Computed values

Calculations on Mg<sub>5</sub>Pd<sub>6</sub>Si in Cmmm with DFT-r2SCAN yield a volume of the conventional unit cell (Z = 2) of 367.0 Å³.
Calculations on YInGa4N6 in Cm with DFT-PBEsol yield a volume of the conventional unit cell of 308.3 Å³, a number of formula units Z of 2 and a volume per atom of 12.85 Å³.
Calculations on Pu2O2Te in P-3m1 with MACE-MPA-0 (machine-learned potential) yield a volume of the conventional unit cell of 99.96 Å³ and a number of formula units Z of 1.
With MACE-MPA-0 (machine-learned potential), we obtain for Be2SeS in P-4m2 a volume of the conventional unit cell (4 atoms) of 64.55 Å³.
Calculations on BaSrZrTiO<sub>6</sub> in I-4 with rigid-ion Morse (force field) (remark: doubtful) yield a volume of the conventional unit cell of 268.7 Å³ and a number of formula units Z of 2.
Calculations on Ba<sub>2</sub>Pt in R-3m with r2SCAN+SOC yield a volume of the conventional unit cell (hexagonal axes, Z = 3) of 412.9 Å³.
Calculations on Zn<sub>2</sub>InAl<sub>3</sub>O<sub>8</sub> in R-3m with PET-MAD-S 1.6 (machine-learned potential) yield a volume of the conventional unit cell (hexagonal axes, 42 atoms) of 429.0 Å³.
With PET-OMat-S+D3(BJ) (machine-learned potential), we obtain for AgCuI<sub>2</sub> in P2<sub>1</sub>/m a volume of the conventional unit cell of 217.6 Å³, a number of atoms in the cell of 8 and a volume per atom of 27.20 Å³.
With SevenNet-0 (machine-learned potential), we obtain for Ca<sub>2</sub>MgNAs in P4/mmm a volume of the conventional unit cell of 97.80 Å³ and a number of atoms in the cell of 5.
Calculations on double perovskite Sr<sub>2</sub>YIrO<sub>6</sub> in P2<sub>1</sub>/c with DFT-r2SCAN yield a volume of the conventional unit cell (Z = 2) of 274.6 Å³.
With r2SCAN+rVV10, we obtain for Li<sub>2</sub>Ca<sub>11</sub>Si<sub>4</sub>S<sub>14</sub> in P-3m1 a volume of the conventional unit cell of 679.5 Å³ and a number of formula units Z of 1.
Calculations on Al<sub>4</sub>As<sub>3</sub>P in P-43m with rev-vdW-DF2 yield a volume of the conventional unit cell of 182.1 Å³ and a number of formula units Z of 1.
With DFT-PBEsol, we obtain for HgIn2Te4 in Ama2 a volume of the conventional unit cell (Z = 4) of 967.1 Å³.
Calculations on ZrGeTe4 in Cmc21 with r2SCAN+D4 yield a volume of the conventional unit cell of 729.4 Å³, a number of atoms in the cell of 24 and a volume per atom of 30.39 Å³.
Calculations on Sr<sub>3</sub>In<sub>2</sub>Ge<sub>4</sub> in C2/m with DFT-PBEsol yield a volume of the conventional unit cell of 465.2 Å³ and a number of atoms in the cell of 18.
Calculations on AlTiTe in P4/nmm with optB86b-vdW yield a volume of the conventional unit cell (6 atoms) of 118.7 Å³.
Calculations on Na<sub>4</sub>Cd<sub>4</sub>P<sub>2</sub>BiSb in Pm with BEEF-vdW yield a volume of the conventional unit cell (12 atoms) of 320.6 Å³.
Calculations on ScHfRuIn in P4mm with DFT-r2SCAN yield a volume of the conventional unit cell (Z = 1) of 77.08 Å³.
Calculations on MnAuNbS<sub>4</sub> in I222 with r2SCAN+rVV10 yield a volume of the conventional unit cell (14 atoms) of 333.9 Å³.
With DFT-r2SCAN, we obtain for RbKZnTe in F-43m a volume of the conventional unit cell (Z = 4) of 599.6 Å³.
With mBEEF, we obtain for SiTe<sub>2</sub> in Fd-3m a volume of the conventional unit cell (Z = 16) of 1309 Å³ and a volume per atom of 27.26 Å³.
With DFT-r2SCAN, we obtain for CaLaGaSi in Amm2 a volume of the conventional unit cell of 208.1 Å³ and a number of atoms in the cell of 8.
Calculations on HfZrN2 in C2/m with SevenNet-l3i5 (machine-learned potential) yield a volume of the conventional unit cell of 191.6 Å³ and a number of atoms in the cell of 16.
Calculations on spinel CdIn<sub>2</sub>O<sub>4</sub> with MS2 yield a volume of the conventional unit cell (56 atoms) of 777.8 Å³.